DFT results

1. BaPbRu2O6 in P4/mmm: SevenNet-l3i5 (machine-learned potential) unit cell volume (Z = 1) 130.5 Å³
2. CeOS in F-43m: MACE-MPA-0 (machine-learned potential) unit cell volume (12 atoms) 225.5 Å³
3. CoRe₄Hf₉ in P6₃/mmc: DFT-PBE unit cell volume (28 atoms) 537.6 Å³
4. FeAs (iron arsenide) in P6₃/mmc: MACE-MPA-0 (machine-learned potential) (remark: not the ground state) unit cell volume (4 atoms) 57.05 Å³
5. Na in Im-3m: PBE+D3(BJ) unit cell volume (2 atoms) 69.61 Å³, volume per atom 34.81 Å³
6. CoMn₂NaPH₅ in I4mm: r2SCAN+rVV10 unit cell volume (20 atoms) 192.6 Å³
7. layered lithium cobalt oxide in R-3m: PET-MAD-S 1.6+D3(BJ) (machine-learned potential) unit cell volume (hexagonal axes) 94.47 Å³, number of formula units Z 3
8. GaCo₂Sc₃ in P4/mmm: DFT-r2SCAN unit cell volume 100.8 Å³, number of formula units Z 1, volume per atom 16.79 Å³
9. Suzuki phase CdNa₆Cl₈: SevenNet-0+D3(BJ) (machine-learned potential) unit cell volume (Z = 4) 1382 Å³, volume per atom 23.03 Å³
10. RhFeSrP₂ in I-4m2: DFT-r2SCAN unit cell volume 175.4 Å³, number of atoms in the cell 10
11. SnGeSiO6 in P2: DFT (LDA) unit cell volume 152.6 Å³, number of formula units Z 1, volume per atom 16.95 Å³
12. PtMg in P4/mmm: DFT-r2SCAN unit cell volume 30.90 Å³, number of atoms in the cell 2
13. normal spinel magnesium gallate: MACE-MPA-0+D3(BJ) (machine-learned potential) unit cell volume (56 atoms) 590.1 Å³
14. Al₃Ga₂InP₆ in R3: MS1 unit cell volume (hexagonal axes) 770.3 Å³, number of formula units Z 3, volume per atom 21.40 Å³
15. AlGa₂PAs₂ in Imm2: DFT-HSE06 unit cell volume (Z = 2) 263.9 Å³
16. NbZr in Pm-3m: DFT-r2SCAN unit cell volume (Z = 1) 41.48 Å³